Computed values

Within DFT (r2SCAN), CoMoTa2 (space group No. 225) is found to have an average volume per atom of 16 Å3/atom.

K2SiP2 (space group No. 72) was studied in LAK, where its average volume per atom equals 27 Å3/atom.

Within DFT-PBEsol, GaRe (space group No. 198) is found to have an average volume per atom of 14 Å3/atom.

CaPbCdBr6 (space group P-31c) was studied in r2SCAN+rVV10, where its average volume per atom equals 32 Å3/atom.

MnAl3 (space group P63/mmc) was studied in DFT (r2SCAN), where its average volume per atom equals 15 Å3/atom.

Na2KPO3S (space group No. 8) was studied in DFT (r2SCAN), where its average volume per atom equals 16 Å3/atom.

Within r2SCAN+rVV10, Y2Se3 (space group No. 15) is found to have an average volume per atom of 28 Å3/atom.

Within r2SCAN+rVV10, La8Sb5Te (space group I-4) is found to have an average volume per atom of 32 Å3/atom.